compound & space group & theory & remark & result \\
\hline
Hf3 Ni4 Sb4 & I-42m & r2SCAN with spin–orbit coupling & The undoped crystal's own electrons and holes change the coefficient by 10 μV/K or more up to 10¹⁸ per cm³ at 600 K and up to 10¹⁹ at 900 K, and the second set's often at heavier doping and lower temperature too. Those values, of which some even have their sign reversed, hang on the gap, and on giving electrons and holes the same relaxation time. HSE06 gives these bands a gap of 0.84 eV & intrinsic σ/τ at 600 K 0.0098 ×10¹⁸ per Ω m s; intrinsic σ/τ at 900 K 0.21 ×10¹⁸ per Ω m s \\
Bi1 Ca4 O1 Sb1 & I4mm & r2SCAN with spin–orbit coupling & The undoped crystal's own electrons and holes change the coefficient by 10 μV/K or more up to 10¹⁸ per cm³ at 900 K, and the second set's often at heavier doping and lower temperature too. Those values hang on the gap, and on giving electrons and holes the same relaxation time. r2SCAN usually makes a gap too narrow. HSE06 gives these bands a gap of 1.09 eV & intrinsic σ/τ at 600 K 0.00079 ×10¹⁸ per Ω m s; intrinsic σ/τ at 900 K 0.023 ×10¹⁸ per Ω m s \\
ordered CdTe0.75S0.25 & Pmm2 & r2SCAN with spin–orbit coupling & The undoped crystal's own electrons and holes change the coefficient by 10 μV/K or more up to 10¹⁸ per cm³ at 900 K, and the second set's often at heavier doping and lower temperature too. Those values hang on the gap, and on giving electrons and holes the same relaxation time. r2SCAN usually makes a gap too narrow. HSE06 gives these bands a gap of 1.15 eV & σaa/τ at zero doping and T = 600 K 0.0015 ×10¹⁸ per Ω m s; σaa/τ at zero doping and T = 900 K 0.036 ×10¹⁸ per Ω m s; intrinsic σ/τ along b at 600 K 0.0011 ×10¹⁸ per Ω m s; intrinsic σ/τ along b at 900 K 0.027 ×10¹⁸ per Ω m s; ratio of c-axis electrical conductivity to relaxation time at 600 K without doping 0.0012 ×10¹⁸ per Ω m s; ratio of c-axis electrical conductivity to relaxation time at 900 K without doping 0.030 ×10¹⁸ per Ω m s \\
InBi & P4/nmm & HSE06 with spin–orbit coupling & - & σaa/τ at zero doping and T = 300 K 77 ×10¹⁸ per Ω m s; σaa/τ at zero doping and T = 600 K 83 ×10¹⁸ per Ω m s; σaa/τ at zero doping and T = 900 K 93 ×10¹⁸ per Ω m s; ratio of c-axis electrical conductivity to relaxation time at room temperature without doping 39 ×10¹⁸ per Ω m s; ratio of c-axis electrical conductivity to relaxation time at 600 K without doping 41 ×10¹⁸ per Ω m s; ratio of c-axis electrical conductivity to relaxation time at 900 K without doping 46 ×10¹⁸ per Ω m s \\